With PBEsol, we obtain for platinum monoboride (PtB) [P$\bar{3}$m1, trigonal] a min. optical phonon freq. at Γ (imag. as negative) of 77.19 cm⁻¹, an orientation-averaged linear thermal expansion coefficient α$_{L}$(300 K) of 6.438 ppm/K, a basal-plane linear expansion coefficient α$_{⊥}$ at 300 K of 7.359 ppm/K, a linear thermal expansion coefficient parallel to the c axis at 300 K of 4.597 ppm/K, a mode-averaged Grüneisen parameter at T = 300 K of 1.580 and a heat capacity C$_{p}$ at 300 K of 38.18 J/(mol K).
With r2SCAN, harmonic, at constant volume, we obtain for Ca$_{16}$BiSi$_{7}$O$_{31}$F [Cm, monoclinic] a C$_{V}$(298 K) from r2SCAN harmonic phonons of 1025 J/(mol K).
With r2SCAN, we obtain for TaPdAu$_{2}$ [P2$_{1}$/m, monoclinic] a hull distance of 80 meV atom⁻¹, a cohesive energy per atom of 4.89 eV per atom, an electronic density of states at the Fermi level N(E$_{F}$) of 0.46 per eV per atom, a bare Sommerfeld coefficient of 4.36 mJ/(mol K²), a crystal density of 16.79 g/cm3 and a SOC-corrected formation energy of -0.178 eV per atom.
Calculations on Sc$_{9}$Te$_{2}$ [Cmc2$_{1}$, orthorhombic] with r2SCAN yield a hull distance of 1 meV atom⁻¹, a cohesive energy per atom of 4.21 eV per atom, an electronic density of states at the Fermi level N(E$_{F}$) of 0.69 per eV per atom, a bare Sommerfeld coefficient of 17.8 mJ/(mol K²), a crystal density of 4.15 g/cm3 and a SOC-corrected formation energy of -0.502 eV per atom.
Calculations on CrRh$_{5}$Pt$_{6}$ [Immm, orthorhombic] with r2SCAN yield a hull distance of 17 meV atom⁻¹, a cohesive energy per atom of 5.51 eV per atom, an electronic density of states at the Fermi level N(E$_{F}$) of 1.29 per eV per atom, a bare Sommerfeld coefficient of 36.5 mJ/(mol K²), a crystal density of 16.58 g/cm3 and a SOC-corrected formation energy of -0.116 eV per atom.
Calculations on NbV$_{2}$Pd$_{8}$ [C2/m, monoclinic] with r2SCAN yield a hull distance of 34 meV atom⁻¹, a cohesive energy per atom of 4.73 eV per atom, an electronic density of states at the Fermi level N(E$_{F}$) of 0.75 per eV per atom, a bare Sommerfeld coefficient of 19.5 mJ/(mol K²) and a crystal density of 10.61 g/cm3.
Calculations on NiCuAsO [P4/nmm, tetragonal] with PBEsol+DMFT yield a Sommerfeld coefficient γ of 11.272 mJ/(mol K²).
With r2SCAN, we obtain for ScCo3Si7 [R-3c] a hull distance of 35 meV atom⁻¹, a cohesive energy per atom of 5.08 eV per atom, an electronic density of states at the Fermi level N(E$_{F}$) of 0.16 per eV per atom, a bare Sommerfeld coefficient of 4.1 mJ/(mol K²) and a crystal density of 4.97 g/cm3.
Calculations on Ti$_{2}$Ir [I4/mcm, tetragonal] (lattice fixed to that of Zr$_{2}$Ir) with PBEsol+DMFT yield a Sommerfeld coefficient γ of 11.892 mJ/(mol K²).
With PBEsol+DMFT, we obtain for BaNbO3 [Cmmm] (on the lattice of SrNbO3) a Sommerfeld coefficient γ of 3.955 mJ/(mol K²).
With r2SCAN, we obtain for Th$_{2}$Ni$_{3}$ZnSi$_{4}$ [P$\bar{4}$m2, tetragonal] a hull distance of 0.0 meV atom⁻¹, a cohesive energy per atom of 5.39 eV per atom, an electronic density of states at the Fermi level N(E$_{F}$) of 0.29 per eV per atom, a bare Sommerfeld coefficient of 6.8 mJ/(mol K²), a crystal density of 8.46 g/cm3 and a SOC-corrected formation energy of -0.792 eV per atom.
With PBEsol+DMFT, we obtain for LaIrPd [Imma, orthorhombic] a Sommerfeld coefficient γ of 4.338 mJ/(mol K²).
With PBEsol+DMFT, we obtain for Pd6Ag3AuSn2 [Cm] a Sommerfeld coefficient γ of 7.87 mJ/(mol K²).
Calculations on ScRhTe [F-43m] with r2SCAN yield a vibrational entropy at 50 K of 8.1 J/(mol K), a vibrational entropy at 100 K of 31.5 J/(mol K), a vibrational entropy at 200 K of 71.7 J/(mol K), a vibrational entropy at 298 K of 99.0 J/(mol K), a vibrational entropy at 600 K of 149.7 J/(mol K) and a vibrational entropy at 1000 K of 187.5 J/(mol K).
With r2SCAN, harmonic, at constant volume, we obtain for SrIn2O4 [P21/c] (element: O) a C$_{V}$(298 K) from r2SCAN harmonic phonons of 144.2 J/(mol K).
Calculations on glassy Co$_{78}$Zr$_{15}$B$_{7}$ with r2SCAN (remark: a learned potential made the glass) yield a phonon entropy at 300 K of 3.57 k_B per atom and a vibrational zero-point energy of 38.3 meV atom⁻¹.
Calculations on Y$_{2}$PdZn$_{16}$ [R3m, rhombohedral] with r2SCAN yield a hull distance of 0.0 meV atom⁻¹, a cohesive energy per atom of 2.22 eV per atom, an electronic density of states at the Fermi level N(E$_{F}$) of 0.33 per eV per atom, a bare Sommerfeld coefficient of 14.8 mJ/(mol K²) and a crystal density of 7.52 g/cm3.
With r2SCAN, we obtain for RuPd [P4/nmm, tetragonal] a hull distance of 79 meV atom⁻¹, a cohesive energy per atom of 5.12 eV per atom, an electronic density of states at the Fermi level N(E$_{F}$) of 1.00 per eV per atom, a bare Sommerfeld coefficient of 4.72 mJ/(mol K²) and a crystal density of 12.1 g/cm3.
Calculations on La$_{4}$Al [I4/m, tetragonal] with r2SCAN yield a hull distance of 51 meV atom⁻¹, a cohesive energy per atom of 4.02 eV per atom, an electronic density of states at the Fermi level N(E$_{F}$) of 1.09 per eV per atom, a bare Sommerfeld coefficient of 12.90 mJ/(mol K²) and a crystal density of 6.09 g/cm3.
With r2SCAN+rVV10, we obtain for (ZnO)$_{0.79}$(SnO$_{2}$)$_{0.21}$ glass (remark: a learned potential made the glass) a phonon entropy at 300 K of 2.73 k_B per atom and a vibrational zero-point energy of 60.2 meV atom⁻¹.
With r2SCAN, we obtain for Sr$_{3}$Ga$_{11}$ [Immm, orthorhombic] a hull distance of 94 meV atom⁻¹, a cohesive energy per atom of 3.01 eV per atom, an electronic density of states at the Fermi level N(E$_{F}$) of 0.33 per eV per atom, a bare Sommerfeld coefficient of 11.1 mJ/(mol K²) and a crystal density of 5.75 g/cm3.
Calculations on PtAg$_{5}$ [P4/mmm, tetragonal] with r2SCAN yield a hull distance of 27 meV atom⁻¹, a cohesive energy per atom of 3.34 eV per atom, an electronic density of states at the Fermi level N(E$_{F}$) of 0.30 per eV per atom, a bare Sommerfeld coefficient of 4.26 mJ/(mol K²), a crystal density of 12.07 g/cm3 and a SOC-corrected formation energy of 0.003 eV per atom.
With r2SCAN, we obtain for Ti$_{6}$TaAl$_{5}$ [Cmmm, orthorhombic] a hull distance of 47 meV atom⁻¹, a cohesive energy per atom of 4.85 eV per atom, an electronic density of states at the Fermi level N(E$_{F}$) of 0.79 per eV per atom, a bare Sommerfeld coefficient of 22.3 mJ/(mol K²), a crystal density of 5.13 g/cm3 and a SOC-corrected formation energy of -0.348 eV per atom.
With PBEsol+DMFT, we obtain for Hf2NbIn [Cmmm] a Sommerfeld coefficient γ of 8.880 mJ/(mol K²).